DFT results

r2SCAN gives LaNiAuGe2 (space group P4/nmm) a volume of 18.7 Å³/atom.

r2SCAN gives NaLi2CeSb2 (space group P-3m1, trigonal) a volume of 24.3 Å³/atom.